First-principles data

Formula  Symmetry  System  Theory  Remark  Result
orthorhombic Al₅Fe₂La  Immm, No. 71  -  r2SCAN + SOC  -  orbital moments (spins along c, La) -0.001 μB
rhombohedral F₅K₄Na  R3̄m, No. 166  -  r2SCAN meta-GGA  -  energy of formation -2.91 eV/atom
orthorhombic F₄KPr(100) slab  Pnma, No. 62  top layer a half layer of F, then 2 F and F, from the bulk band edges  HSE06 hybrid DFT  4f levels left out  surface ionization energy 9.65 eV
hexagonal AsAuC₂Mo₄  P6̄m2, No. 187  -  DFT (PBEsol)  -  lowest optical phonon at the zone centre (negative if imaginary) 62.80 cm⁻¹; resistivity from phonons at 300 K (in the basal plane) 66.23 μΩ cm; resistivity from phonons at 300 K (along c) 125.0 μΩ cm; electron-phonon coupling constant λ 1.147; electrons' mean free path at 300 K 1.504 nm
MnSeTe  -  nanosheet  HSE06 hybrid DFT  -  density of states within about 0.2 eV of the Fermi level 0.240 states/eV per atom; spin polarisation near the Fermi level 67.43 %; largest spin moment on one atom 3.827 μB
crystalline BeCr electrode on Al₂O₃, with 2 interfacial O atoms per nm²  -  -  r2SCAN with HSE06 band edges  a learned potential made the glass; doubtful  hole barrier 4.288 eV
tetragonal Ca₂Pd₃RhSn₄  P4̄m2, No. 115  -  r2SCAN meta-GGA  -  field gradient Vzz (Ca) 0.69 ×10²¹ V/m²; field gradient's asymmetry (Ca) 0.32; quadrupole coupling size (Ca) 0.683 MHz; highest NQR line (Ca) 0.145 MHz; field gradient Vzz (Rh) -1.89 ×10²¹ V/m²; field gradient's asymmetry (Rh) 0.00
HfO2  Pca21  Mg on Hf's site next to Y on Hf's site  PBE0  -  transition level above valence band (0/-1) 1.31 eV; transition level above valence band (-1/-3) 2.02 eV